DFT results

When the Ag9In4-based alloy with site fractions of 14/36 Cu on the Ag sublattice and 2/16 Bi on the In sublattice is calculated with r2SCAN, the excess volume relative to the pure elements is -7.54 %, the heat of formation is 0.00420 eV/atom and the signed distance to the convex hull of competing phases (negative if stable) is 0.049 eV/atom.
We ran r2SCAN on Cu6Sn5 with 2 of 10 Sn atoms replaced by Zn and found that its excess volume relative to the pure elements is -4.11 %, its heat of formation is -0.0349 eV/atom and its signed distance to the convex hull of competing phases (negative if stable) is 0.023 eV/atom.
We ran r2SCAN on Pt5Al3 and found that its excess volume relative to the pure elements is -6.42 %, its heat of formation is -740.8 kJ/mol and its signed distance to the convex hull of competing phases (negative if stable) is -2.48 kJ/mol.
We ran r2SCAN on Cu4Al with 6 of 16 Cu atoms replaced by Au and found that its excess volume relative to the pure elements is -1.87 %, its heat of formation is -0.1978 eV/atom and its signed distance to the convex hull of competing phases (negative if stable) is -0.0070 eV/atom.
We ran r2SCAN on the AuSn4-based alloy with site fractions of 1/4 Fe on the Au sublattice and 2/16 Pb on the Sn sublattice and found that its excess volume relative to the pure elements is -0.898 %, its heat of formation is -0.0289 eV/atom and its signed distance to the convex hull of competing phases (negative if stable) is 0.048 eV/atom.
When CuSn with 2 of 10 Sn atoms replaced by Ga is calculated with r2SCAN, the excess volume relative to the pure elements is -4.33 %, the heat of formation is -0.0377 eV/atom and the signed distance to the convex hull of competing phases (negative if stable) is 0.029 eV/atom.
When Ni3Sn2 with 2 of 8 Sn atoms replaced by Pb is calculated with r2SCAN, the excess volume relative to the pure elements is -14.28 %, the heat of formation is -0.1703 eV/atom and the signed distance to the convex hull of competing phases (negative if stable) is 0.0290 eV/atom.
When FeSn2 is calculated with r2SCAN, the excess volume relative to the pure elements is -13.2 %, the heat of formation is 17.88 kJ/mol, the signed distance to the convex hull of competing phases (negative if stable) is 18.0 kJ/mol, the Young's modulus is 125 GPa, the K is 75 GPa and the elastic shear modulus is 51 GPa.
We ran r2SCAN on CuGa2 with Ni on 1 of 7 Cu sites and Al on 3 of 14 Ga sites and found that its excess volume relative to the pure elements is -6.65 %, its heat of formation is -0.132 eV/atom and its signed distance to the convex hull of competing phases (negative if stable) is 0.029 eV/atom.
We ran r2SCAN on Ni3Sn4 with 6 of 12 Sn atoms replaced by Bi (remark: it fails the test of stability) and found that its excess volume relative to the pure elements is -15.54 %, its heat of formation is -0.0623 eV/atom and its signed distance to the convex hull of competing phases (negative if stable) is 0.1276 eV/atom.
When FeSn with 1 of 12 Fe atoms replaced by Co is calculated with r2SCAN, the excess volume relative to the pure elements is -6.48 %, the heat of formation is 0.0072 eV/atom and the signed distance to the convex hull of competing phases (negative if stable) is 0.0266 eV/atom.
When Pt2Ga is calculated with r2SCAN, the excess volume relative to the pure elements is -10.05 %, the heat of formation is -165.99 kJ/mol, the signed distance to the convex hull of competing phases (negative if stable) is -6.18 kJ/mol, the Young's modulus is 198.200 GPa, the K is 210.0 GPa and the elastic shear modulus is 73.8 GPa.
We ran r2SCAN on Ni2In3 with 4 of 12 In atoms replaced by Ga and found that its excess volume relative to the pure elements is -12.8 %, its heat of formation is -0.283 eV/atom and its signed distance to the convex hull of competing phases (negative if stable) is 0.0079 eV/atom.
When FeSn2 with Sb on 8 of 16 Sn sites is calculated with r2SCAN (remark: it fails the test of stability), the excess volume relative to the pure elements is -15.1 %, the heat of formation is 0.132 eV/atom and the signed distance to the convex hull of competing phases (negative if stable) is 0.16 eV/atom.
When CuSn with 2 of 10 Cu atoms replaced by Co is calculated with r2SCAN, the excess volume relative to the pure elements is -6.57 %, the heat of formation is -0.0328 eV/atom and the signed distance to the convex hull of competing phases (negative if stable) is 0.011 eV/atom.
We ran r2SCAN on the Cu10Sn3-based alloy with site fractions of 4/20 Pt on the Cu sublattice and 1/6 Pb on the Sn sublattice (remark: it fails the test of stability) and found that its excess volume relative to the pure elements is -7.97 %, its heat of formation is -0.108 eV/atom and its signed distance to the convex hull of competing phases (negative if stable) is 0.10 eV/atom.
We ran r2SCAN on Cu9Ga4 with 3 of 16 Ga atoms replaced by Bi (remark: it fails the test of stability) and found that its excess volume relative to the pure elements is -10.3 %, its heat of formation is -0.0251 eV/atom and its signed distance to the convex hull of competing phases (negative if stable) is 0.070 eV/atom.
When Pd3Sn with 3 of 15 Pd atoms replaced by Au is calculated with r2SCAN, the excess volume relative to the pure elements is -10.8 %, the heat of formation is -0.450 eV/atom and the signed distance to the convex hull of competing phases (negative if stable) is 0.027 eV/atom.
When Cu10Sb3 with Pb on 2 of 6 Sb sites is calculated with r2SCAN, the excess volume relative to the pure elements is -9.36 %, the heat of formation is 0.1170 eV/atom and the signed distance to the convex hull of competing phases (negative if stable) is 0.1170 eV/atom.
We ran r2SCAN on the Ni3Ga4-based alloy with site fractions of 12/24 Au on the Ni sublattice and 16/32 Zn on the Ga sublattice and found that its excess volume relative to the pure elements is -4.67 %, its heat of formation is -0.254 eV/atom and its signed distance to the convex hull of competing phases (negative if stable) is 0.062 eV/atom.
When Ni2Ga with 2 of 8 Ga atoms replaced by Sn is calculated with r2SCAN, the excess volume relative to the pure elements is -15.1 %, the heat of formation is -0.257 eV/atom and the signed distance to the convex hull of competing phases (negative if stable) is 0.052 eV/atom.
We ran r2SCAN on Cu11Sb3 with 4 of 22 Cu atoms replaced by Ni and found that its excess volume relative to the pure elements is -13.4 %, its heat of formation is 0.0414 eV/atom and its signed distance to the convex hull of competing phases (negative if stable) is 0.12 eV/atom.
We ran r2SCAN on Pd5Al3 and found that its excess volume relative to the pure elements is -6.60 %, its heat of formation is -664.8 kJ/mol, its signed distance to the convex hull of competing phases (negative if stable) is 0.232 kJ/mol, its Young's modulus is 148 GPa, its K is 174 GPa and its elastic shear modulus is 55 GPa.
We ran r2SCAN on Cu5Sn4 with Pd on 7 of 15 Cu sites and found that its excess volume relative to the pure elements is -6.98 %, its heat of formation is -0.315 eV/atom and its signed distance to the convex hull of competing phases (negative if stable) is 0.0031 eV/atom.